First-principles data

At the hybrid DFT (HSE06) level, GaTaO₄ (gallium tantalate) (C2/m, monoclinic) shows a net magnetic moment of 0.00 μB/formula unit.
At the DFT (r2SCAN) level, LiZr₃₀Ge₈N₁₀Te₄ (P2/m, monoclinic) shows a net magnetic moment of 0.00 μB/formula unit.
According to DFT (PBE), TaRuP (Pnma, orthorhombic) has a net magnetic moment of 0.00 μB/formula unit.
According to DFT (r2SCAN), orthorhombic strontium bismuth niobate has a net magnetic moment of 0.00 μB/formula unit.
According to DFT (LDA), MnNiCo₆ (P4/mmm, tetragonal) (remark: doubtful; another spin order may be lower) has a net magnetic moment of 4.56 μB/formula unit.
According to r2SCAN+rVV10, KPF₆ (potassium hexafluorophosphate) (P4/nmm, tetragonal) has a net magnetic moment of 0.00 μB/formula unit.
According to DFT (r2SCAN), La₂InGe₂ (P4/mbm, tetragonal) has a net magnetic moment of 0.00 μB/formula unit.
At the DFT (r2SCAN) level, La₃CBi (Pnma, orthorhombic) shows a net magnetic moment of 0.00 μB/formula unit.
According to DFT (r2SCAN), AlTaO4 (C2/m) has a net magnetic moment of 0.00 μB/formula unit.
At the r2SCAN+rVV10 level, BiCrBPTe₆ (P2₁, monoclinic) (remark: the magnetic order is undecided) shows a net magnetic moment of 3.12 μB/formula unit.
According to DFT (r2SCAN), TlInO₂ (R-3m, rhombohedral) has a net magnetic moment of 0.00 μB/formula unit.
At the DFT (r2SCAN) level, YZnON (P3m1) shows a net magnetic moment of 0.00 μB/formula unit.
At the PBE+rVV10L level, Mn3Fe2RuAs3 (Amm2) shows a net magnetic moment of 12.74 μB/formula unit.
According to DFT (r2SCAN), MnPd5Si (P4/mmm) (remark: the magnetic order is undecided) has a net magnetic moment of 0.00 μB/formula unit.
According to DFT (r2SCAN), La₃Ni₄Ga₄ (I-43m, cubic) has a net magnetic moment of 1.26 μB/formula unit.
According to r2SCAN+rVV10, Na₂CeSbSe₄ (P2/m, monoclinic) has a net magnetic moment of 1.00 μB/formula unit.
According to HSE06+D3(BJ), PtV₂Te₆ (C2/m, monoclinic) (remark: other calculations of this phase find no net moment) has a net magnetic moment of 3.75 μB/formula unit.
At the DFT (r2SCAN) level, GdIrGe₂ (Immm, orthorhombic) (remark: the magnetic order is undecided) shows a net magnetic moment of 0.00 μB/formula unit.
At the DFT (r2SCAN) level, La₅YSn₃ (P6₃/mcm, hexagonal) shows a net magnetic moment of 4.94 μB/formula unit.
According to DFT (r2SCAN), TaNbRu₂ (I4/mmm, tetragonal) has a net magnetic moment of 0.00 μB/formula unit.
At the r2SCAN+rVV10 level, SrGa₂As₂ (P2/m, monoclinic) shows a net magnetic moment of 0.00 μB/formula unit.
According to r2SCAN+rVV10, Zr₂TiCu₃ (P4/mmm, tetragonal) (remark: another spin order may be lower) has a net magnetic moment of 2.49 μB/formula unit.
According to r2SCAN+rVV10, NdP₃O₉ (neodymium metaphosphate) (C222₁, orthorhombic) (remark: 4f moments left out) has a net magnetic moment of 0.00 μB/formula unit.
According to hybrid DFT (HSE06), Ca₃HfTiMnO₉ (P3m1, trigonal) (remark: another spin order may be lower) has a net magnetic moment of 3.0 μB/formula unit.
At the DFT (r2SCAN) level, Ni4InSb (P-6m2) shows a net magnetic moment of 0.00 μB/formula unit.
According to r2SCAN+rVV10, BC₈N (Pc, monoclinic) has a net magnetic moment of 0.00 μB/formula unit.
At the DFT (r2SCAN) level, GeAsPo₃ (P2₁/m, monoclinic) shows a net magnetic moment of 0.00 μB/formula unit.
At the vdW-DF2 level, Li₂MoOF₅ (Cm, monoclinic) shows a net magnetic moment of 1.00 μB/formula unit.
At the DFT (PBE) level, CuCr2O4 (Fd-3m) shows a net magnetic moment of 5.00 μB/formula unit.
According to DFT (r2SCAN), A15 Zr₃Sn (Pm-3n, cubic) has a net magnetic moment of 1.0 μB/formula unit.
At the rVV10 level, Ni2MnGa (Fm-3m) shows a net magnetic moment of 4.0 μB/formula unit.
According to DFT (r2SCAN), ReB2-type manganese diboride has a net magnetic moment of 0.00 μB/formula unit.